First-principles data

At the PBE+U level, tetragonal Rb5Mn3O6 (space group I-42d) shows a conventional cell volume (56 atoms) of 1198 Å³.

At the r²SCAN level, B2 CoGa (space group Pm-3m) shows a conventional cell volume (2 atoms) of 23.00 Å³ and a volume per atom of 11.50 Å³.

According to r2SCAN+D3(BJ)-ATM, orthorhombic Rb2CdFCl3 (space group Immm) has a conventional cell volume (Z = 2) of 380.5 Å³ and a volume per atom of 27.18 Å³.

At the PBEsol level, orthorhombic RaAlInTe4 (space group I222) shows a conventional cell volume (Z = 2) of 511.5 Å³.

At the vdW-DF2 level, monoclinic Ru2MoAl7Co (space group Cm) shows a conventional cell volume (Z = 2) of 327.2 Å³.

At the HSE06 level, orthorhombic Ba2ZnCd (space group Imm2) shows a conventional cell volume of 285.2 Å³ and a number of formula units Z of 2.

At the rev-vdW-DF2 level, tetragonal MgIr2CoC (space group P4/mmm) shows a conventional cell volume of 62.93 Å³ and a number of formula units Z of 1.

According to BLYP, epsilon-Cu3Sn (space group Cmcm) has a conventional cell volume (Z = 20) of 1278 Å³.

According to r2SCAN+rVV10, Ni2Zr3S6 (space group P31m) has a conventional cell volume of 200.0 Å³ and a number of atoms in the cell of 11.

At the PET-OMAD-S (machine-learned potential) level, cubic WSi (space group P213) shows a conventional cell volume (Z = 4) of 114.1 Å³.

At the PET-OMAD-S (machine-learned potential) level, orthorhombic ordered Hf0.25Zr0.25Ti0.5N (space group Cmmm) shows a conventional cell volume of 168.8 Å³ and a number of atoms in the cell of 16.

At the HSE06 level, tetragonal MoRh (space group P4/mmm) shows a conventional cell volume (Z = 1) of 28.46 Å³.

At the HSE06+D3 level, trigonal Ag2ZnGeTe4 (space group P3m1) shows a conventional cell volume (Z = 1) of 207.0 Å³ and a volume per atom of 25.87 Å³.

According to PBE, orthorhombic Al2Cu (space group Immm) has a conventional cell volume (6 atoms) of 88.35 Å³.

At the PBEsol level, orthorhombic Ba2InGaO5 (space group Ima2) shows a conventional cell volume (Z = 4) of 559.0 Å³.

According to r²SCAN, orthorhombic MnCu14Ge (space group Amm2) has a conventional cell volume of 379.5 Å³, a number of atoms in the cell of 32 and a volume per atom of 11.86 Å³.